GeS2 [P42/nmc, tetragonal], sheet, number of layers: 1 | PET-OMat-S+D3(BJ) (machine-learned potential) | cleavage energy Ecl: 0.32 J/m^2
monoclinic GaTe [C2/m, monoclinic], sheet, 2-layer slab | SevenNet-0+D3(BJ) (machine-learned potential) | cleavage energy Ecl: 0.32 J/m^2
MoReS2Te2 [Cm, monoclinic], sheet, number of layers: 1 | PBE+D3(BJ) | cleavage energy Ecl: 0.65 J/m^2
Sn4Se5S3 [Cm, monoclinic], sheet, 2-layer slab | r²SCAN+D3(BJ) | cleavage energy Ecl: 0.31 J/m^2
ZrSSe [P3m1, trigonal], sheet, 2-layer slab | PET-OMAD-S+D3(BJ) (machine-learned potential) | cleavage energy Ecl: 0.75 J/m^2
titanium tin selenide TiSn2Se6 [R-3, rhombohedral], sheet, number of layers: 1 | PBE+D3(BJ) | cleavage energy Ecl: 0.41 J/m^2
monoclinic InSe, sheet, 3-layer slab | PBE+D3(BJ) | cleavage energy Ecl: 0.53 J/m^2
MnP2SnS6 [C2, monoclinic], sheet, number of layers: 1 | rev-vdW-DF2 | cleavage energy Ecl: 0.26 J/m^2
romarchite (SnO), sheet, 5-layer slab | PBE+D3(BJ) | cleavage energy Ecl: 0.58 J/m^2
Ge2P2Te [P-3m1, trigonal], sheet, 2-layer slab | PBE+D3(BJ) | cleavage energy Ecl: 0.66 J/m^2
1T-HfS2 [P-3m1], sheet, 2 layers | PBE+D3(BJ) | cleavage energy Ecl: 0.42 J/m^2
lead tin oxide PbSnO2 [Pmma, orthorhombic], sheet, 2-layer slab | rev-vdW-DF2 | cleavage energy Ecl: 0.34 J/m^2
As2Se3 [C2/m], sheet, 2 layers | PBE+D3(BJ) | cleavage energy Ecl: 0.53 J/m^2
As2Sb2SeTe5 [Pm], sheet, 1 layer | PBEsol+D3(BJ) | cleavage energy Ecl: 0.84 J/m^2
MoSeTe [P63mc], sheet, 2 layers | rev-vdW-DF2 | cleavage energy Ecl: 0.43 J/m^2
zirconium tin sulfide ZrSnS4 [P2/m, monoclinic], sheet, number of layers: 1 | r²SCAN+D3(BJ) | cleavage energy Ecl: 0.30 J/m^2
tin lead oxide SnPb3O4 [I4mm, tetragonal], sheet, 2-layer slab | rev-vdW-DF2 | cleavage energy Ecl: 0.36 J/m^2
3R-MoS2 [R3m, rhombohedral], sheet, 3-layer slab | PBE+D3(BJ) | cleavage energy Ecl: 0.55 J/m^2
WMoS3Se [Cm], sheet, 1 layer | r²SCAN+D3(BJ) | cleavage energy Ecl: 0.45 J/m^2
NbS2 [R-3m], sheet, 1 layer | PBE+D3(BJ) | cleavage energy Ecl: 0.52 J/m^2
Fe2PBr [P4mm, tetragonal], sheet, 2-layer slab | rev-vdW-DF2 | cleavage energy Ecl: 0.53 J/m^2
bismuth telluride Bi2Te3 [R-3m, rhombohedral], sheet, 2-layer slab | PBE+D3(BJ) | cleavage energy Ecl: 0.46 J/m^2
PbHgSe2 [R3m], sheet, 2 layers | DFT-LDA | cleavage energy Ecl: 0.23 J/m^2
hafnium zirconium sulfide HfZrS4 [C2/m, monoclinic], sheet, 3-layer slab | PET-OMAD-S+D3(BJ) (machine-learned potential) | cleavage energy Ecl: 0.72 J/m^2
beta-PbO [Pbcm], sheet, 1 layer | DFT-LDA | cleavage energy Ecl: 0.27 J/m^2
ZrSeTe [P3m1, trigonal], sheet, number of layers: 1 | r²SCAN+D3(BJ) | cleavage energy Ecl: 0.35 J/m^2
Bi4Se3Te3 [P2/m, monoclinic], sheet, 2-layer slab | PBE+D3(BJ) | cleavage energy Ecl: 0.42 J/m^2
WSSe [R3m, rhombohedral], sheet, 2-layer slab | PET-OMAD-S+D3(BJ) (machine-learned potential) | cleavage energy Ecl: 0.97 J/m^2
GeAsSe [Pnna, orthorhombic], sheet, 3-layer slab | PBE+D3(BJ) | cleavage energy Ecl: 0.38 J/m^2
Ca2FeO3Cl [P4/nmm, tetragonal], sheet, number of layers: 1 | PBE+D3(BJ) | cleavage energy Ecl: 0.48 J/m^2
In3GaSe3S [Pm, monoclinic], sheet, 3-layer slab | PBE+D3(BJ) | cleavage energy Ecl: 0.32 J/m^2
tantalum sulfide TaS2 [R-3m, rhombohedral], sheet, 5-layer slab | PBE+D3(BJ) | cleavage energy Ecl: 0.56 J/m^2